compound & space group & method & result \\
\hline
rhombohedral Y2Ru3Pd & R-3m, No. 166 & r2SCAN meta-GGA & volume of the unit cell (hexagonal axes) 321.5 Å³; number of formula units Z 3 \\
hexagonal Ni2AlB3 & P63/mmc, No. 194 & r2SCAN meta-GGA & unit cell volume 108.2 Å³; number of atoms in the cell 12 \\
cubic Na2LiRhH6 & Fm-3m, No. 225 & vdW-DF3-opt1 & cell volume (40 atoms) 370.7 Å³ \\
tetragonal Ra4Zr3TiO12 & P4/mmm, No. 123 & r2SCAN meta-GGA & cell volume V 296.4 Å³; number of formula units Z 1 \\
tetragonal Ti2Nb2MoNi & P4mm, No. 99 & r2SCAN meta-GGA & unit cell volume 94.92 Å³; number of formula units Z 1; volume per atom 15.82 Å³ \\
tetragonal RbMn2CuAs2 & P4/nmm, No. 129 & r2SCAN meta-GGA & unit cell volume (12 atoms) 258.1 Å³ \\
monoclinic ScGa3O6 & Cm, No. 8 & DFT (PBE) & conventional cell volume 232.1 Å³; number of atoms in the cell 20 \\
orthorhombic FrGdCdTe3 & Cmcm, No. 63 & r2SCAN+rVV10 & unit cell volume (24 atoms) 915.4 Å³ \\
tetragonal Ra2SeF2 & I4/mmm, No. 139 & DFT (PBEsol) & cell volume (10 atoms) 256.0 Å³; volume per atom 25.60 Å³ \\
I-copper tungsten sulfide & I-42m, No. 121 & rVV10 & volume of the unit cell (14 atoms) 302.7 Å³ \\
NiPtGe2 & P21/m & HSE06 hybrid DFT & unit cell volume (Z = 2) 115.3 Å³; volume per atom 14.41 Å³ \\
monoclinic Li4Ca3Ge2N6 & C2/m, No. 12 & r2SCAN meta-GGA & cell volume (Z = 2) 350.7 Å³ \\